V4MnRu (Cmmm, No. 65) by r2SCAN -> convex hull distance ΔE_hull 42 meV/atom, cohesive energy 4.96 eV atom⁻¹, D(E_F) 0.61 per eV per atom, band-structure Sommerfeld coefficient γ_band 8.64 mJ/(mol K²), ρ_calc 7.68 g/cc
HfZrMnCo (P4mm, No. 99) by r2SCAN -> convex hull distance ΔE_hull 94 meV/atom, cohesive energy 5.18 eV atom⁻¹, D(E_F) 0.73 per eV per atom, band-structure Sommerfeld coefficient γ_band 6.88 mJ/(mol K²), ρ_calc 9.28 g/cc, energy of formation including the spin-orbit interaction -0.182 eV atom⁻¹
YMg5Ag6 (P2/m, No. 10) by r2SCAN -> convex hull distance ΔE_hull 29 meV/atom, cohesive energy 2.70 eV atom⁻¹, D(E_F) 0.36 per eV per atom, band-structure Sommerfeld coefficient γ_band 10.1 mJ/(mol K²), ρ_calc 6.18 g/cc
PdAg2Au9 (P4/mmm, No. 123) by r2SCAN -> convex hull distance ΔE_hull 0.0 meV/atom, cohesive energy 3.46 eV atom⁻¹, D(E_F) 0.24 per eV per atom, band-structure Sommerfeld coefficient γ_band 6.7 mJ/(mol K²), ρ_calc 16.82 g/cc, energy of formation including the spin-orbit interaction -0.073 eV atom⁻¹
ordered Hf1.5Zr0.5BiAs (P3m1, No. 156) by r2SCAN -> convex hull distance ΔE_hull 0.0 meV/atom, cohesive energy 5.18 eV atom⁻¹, D(E_F) 0.25 per eV per atom, band-structure Sommerfeld coefficient γ_band 2.36 mJ/(mol K²), ρ_calc 10.98 g/cc, energy of formation including the spin-orbit interaction -0.780 eV atom⁻¹
HoCo6Ge6 (P6/mmm, No. 191) by r2SCAN -> convex hull distance ΔE_hull 73 meV/atom, D(E_F) 0.23 per eV per atom, band-structure Sommerfeld coefficient γ_band 7.2 mJ/(mol K²), ρ_calc 9.19 g/cc, M_tot (excl. 4f) 0.00 μB per formula unit
Y2Ti3Si4 (P21/c, No. 14) by r2SCAN -> convex hull distance ΔE_hull 0.0 meV/atom, cohesive energy 5.40 eV atom⁻¹, D(E_F) 0.65 per eV per atom, band-structure Sommerfeld coefficient γ_band 13.86 mJ/(mol K²), ρ_calc 4.47 g/cc
Y2PtGa (P21/m, No. 11) by r2SCAN -> convex hull distance ΔE_hull 28 meV/atom, cohesive energy 5.22 eV atom⁻¹, D(E_F) 0.70 per eV per atom, band-structure Sommerfeld coefficient γ_band 6.64 mJ/(mol K²), ρ_calc 8.01 g/cc, energy of formation including the spin-orbit interaction -1.024 eV atom⁻¹
BaPd2Ga2 (I4/mmm, No. 139) by r2SCAN -> convex hull distance ΔE_hull 96 meV/atom, cohesive energy 3.83 eV atom⁻¹, D(E_F) 0.55 per eV per atom, band-structure Sommerfeld coefficient γ_band 6.45 mJ/(mol K²), ρ_calc 7.50 g/cc
MoCr4Ru (F-43m) by r2SCAN -> convex hull distance ΔE_hull 297 meV/atom, cohesive energy 4.03 eV atom⁻¹, D(E_F) 0.97 per eV per atom, band-structure Sommerfeld coefficient γ_band 13.68 mJ/(mol K²), ρ_calc 8.97 g/cc
Ba2Rh5Sn4 (Fmmm, No. 69) by r2SCAN -> convex hull distance ΔE_hull 22 meV/atom, cohesive energy 4.63 eV atom⁻¹, D(E_F) 0.51 per eV per atom, band-structure Sommerfeld coefficient γ_band 13.2 mJ/(mol K²), ρ_calc 8.30 g/cc, energy of formation including the spin-orbit interaction -0.598 eV atom⁻¹
Y2Ir3CuGa4 (P-4m2, No. 115) by r2SCAN -> convex hull distance ΔE_hull 61 meV/atom, cohesive energy 5.19 eV atom⁻¹, D(E_F) 0.53 per eV per atom, band-structure Sommerfeld coefficient γ_band 12.5 mJ/(mol K²), ρ_calc 10.34 g/cc, energy of formation including the spin-orbit interaction -0.697 eV atom⁻¹